BiSF (space group P3m1); SevenNet-l3i5+D3(BJ) (machine-learned potential); unit cell volume 60.24 Å³; number of formula units Z 1
SnRb2H5F (space group I4mm); DFT-r2SCAN; unit cell volume (18 atoms) 315.2 Å³
Sn2ZnO3 (space group P4mm); rev-vdW-DF2; unit cell volume 210.5 Å³; number of formula units Z 2
Ag2SrSi2 (space group I4/mmm); DFT-r2SCAN; unit cell volume (Z = 2) 202.1 Å³; volume per atom 20.21 Å³
ZrLu2Ba (space group P-6m2); DFT-PBEsol; unit cell volume (Z = 1) 120.8 Å³
CsSnBr3 (cesium tin bromide) (space group Im-3); r2SCAN+rVV10; unit cell volume (Z = 8) 1532 Å³
PdSi (palladium monosilicide) (space group Pm-3m); DFT-HSE06; unit cell volume 27.90 Å³; number of atoms in the cell 2
Cu5Au4Co (space group P3m1); EAM (force field); unit cell volume (10 atoms) 142.6 Å³
perovskite potassium zinc fluoride; MACE-MPA-0 (machine-learned potential); unit cell volume (5 atoms) 70.97 Å³; volume per atom 14.19 Å³
CuWO3F2 (space group P21/m); r2SCAN+U; unit cell volume 177.9 Å³; number of atoms in the cell 14
rock-salt barium selenide (space group Fm-3m); DFT-PBEsol; unit cell volume (Z = 4) 281.0 Å³
B2AsSb (space group P-4m2); MACE-MPA-0 (machine-learned potential); unit cell volume 64.04 Å³; number of formula units Z 1; volume per atom 16.01 Å³
Pt4SrSi4 (space group I422); DFT-r2SCAN; unit cell volume (18 atoms) 330.8 Å³
Zn2P2S6 (space group P-1); r2SCAN+rVV10; unit cell volume (10 atoms) 212.2 Å³
Pt4Rh4TiSc3Mg4 (space group P-42m); DFT-r2SCAN; unit cell volume (Z = 1) 252.8 Å³
CoFeTi2 (space group P4/mmm); PET-OMat-S (machine-learned potential); unit cell volume 52.18 Å³; number of formula units Z 1